First-principles data

[PBEsol+DMFT] Pt7Ni2 in P-31m, (11-20) surface, 4.7 Å film: electronic heat capacity coefficient = 52.848 mJ/(mol K²)
[PBEsol+DMFT] Ti6Fe2Co3Ir in I4mm, #107: electronic heat capacity coefficient = 52.30 mJ/(mol K²)
[PBEsol+DMFT] TaCo2B4 in Immm, #71: electronic heat capacity coefficient = 5.607 mJ/(mol K²)
[PBEsol+DMFT] W3CrB4 in Imm2, #44, ε_[100] = -0.75%, uniaxial: electronic heat capacity coefficient = 10.720 mJ/(mol K²)
[PBEsol+DMFT] Cu2CoSn in F-43m, on the lattice of Au2CoSn: electronic heat capacity coefficient = 145.04 mJ/(mol K²)
[PBEsol+DMFT] CoAg2Al2 in R3m, #160, (11-20) facet, 5.6 Å thick layer: electronic heat capacity coefficient = 76.70 mJ/(mol K²)
[PBEsol+DMFT] Ni2C in P4_2/mnm, #136: electronic heat capacity coefficient = 2.865 mJ/(mol K²)
[PBEsol+DMFT] VRhSb in F-43m, #216: electronic heat capacity coefficient = 27.168 mJ/(mol K²)
[PBEsol+DMFT] Zr3Fe in P4/mmm, (110) surface, 4.5 Å film: electronic heat capacity coefficient = 16.588 mJ/(mol K²)
[PBEsol+DMFT] 1T-vanadium disulfide (VS2) in P-3m1, #164: electronic heat capacity coefficient = 9.957 mJ/(mol K²)
[PBEsol+DMFT] Pd2Cu2InSn in I4mm, #107, (100) facet, 3.8 Å thick layer: electronic heat capacity coefficient = 8.064 mJ/(mol K²)
[PBEsol+DMFT] Ni4ZnAs3 in P-6m2, #187: electronic heat capacity coefficient = 16.376 mJ/(mol K²)
[PBEsol+DMFT] W2Co6Al3Cu in I4mm, #107: electronic heat capacity coefficient = 21.29 mJ/(mol K²)
[PBEsol+DMFT] Pt2RhCoAl4 in Cmmm, #65: electronic heat capacity coefficient = 7.296 mJ/(mol K²)
[PBEsol+DMFT] Nb6Re in R-3, #148: electronic heat capacity coefficient = 16.716 mJ/(mol K²)
[PBEsol+DMFT] Ta5TiIn2 in I4/mmm, #139: electronic heat capacity coefficient = 10.032 mJ/(mol K²)